Compound  Symmetry  Method  Result
AgBiF4  Pmn21  PET-MAD-S 1.6 (machine-learned potential)  volume of the conventional unit cell 170.7 Å³; number of atoms in the cell 12; volume per atom 14.23 Å³
SrPt3Al2  P6/mmm  r2SCAN  unit cell volume (Z = 1) 109.4 Å³
gamma-CuBr  F-43m  r2SCAN  cell volume V (Z = 4) 180.9 Å³
CaSb2Te4  R-3m  HSEsol  unit cell volume (hexagonal axes) 670.1 Å³; number of atoms in the cell 21